Sr3Si2As4 [C2/c] was studied in r2SCAN+rVV10, where its cell volume equals 961.9 Å³, its number of formula units Z equals 4 and its volume per atom equals 26.72 Å³.
ZnAlMn2 [P4/mmm] was studied in PET-OMat-S (machine-learned potential), where its volume of the unit cell (4 atoms) equals 52.87 Å³.
Within PBEsol, FeCoPdIr [Pmmm] is found to have a unit-cell volume (Z = 1) of 50.94 Å³.
Pd4Se [P-421c] was studied in PBEsol, where its cell volume V (Z = 2) equals 153.9 Å³.
Ru7Rh [Fm-3m] was studied in r2SCAN+rVV10, where its cell volume V (Z = 4) equals 430.4 Å³.
Within PBEsol, AuRbS2O8 [P-1] is found to have a volume of the unit cell (12 atoms) of 182.8 Å³.
Within PET-OMat-S (machine-learned potential), PdCo6Fe [P3m1] is found to have a unit-cell volume of 92.91 Å³, a number of atoms in the cell of 8 and a volume per atom of 11.61 Å³.
wurtzite BeO [P63mc] was studied in PET-MAD-S 1.6 (machine-learned potential), where its conventional cell volume (Z = 2) equals 27.39 Å³ and its volume per atom equals 6.847 Å³.
Within HSE06, 1T-nickel ditelluride [P-3m1] is found to have a conventional cell volume (Z = 1) of 68.24 Å³.
Within r²SCAN, monoclinic KO3Cl [P21/m] is found to have a cell volume (10 atoms) of 168.7 Å³.
Within r²SCAN, MnHfN2 [P3m1] (remark: doubtful: a missing or small moment may come from starting with too little spin, or none) is found to have a unit cell volume (Z = 1) of 43.68 Å³ and a volume per atom of 10.92 Å³.
Al3InBSb5 [R3m] was studied in PBEsol, where its volume of the conventional unit cell (hexagonal axes) equals 841.9 Å³ and its number of atoms in the cell equals 30.
Within r²SCAN, IrCaNaH6 [F-43m] is found to have a unit cell volume (Z = 4) of 369.3 Å³ and a volume per atom of 10.26 Å³.
sanbornite (barium disilicate) was studied in r²SCAN, where its cell volume (Z = 4) equals 483.5 Å³.
Within r²SCAN, SnRhLa [P-62m] is found to have a conventional cell volume (9 atoms) of 207.3 Å³.
ZnCo4 [I4/m] was studied in r²SCAN, where its unit cell volume equals 112.5 Å³ and its number of formula units Z equals 2.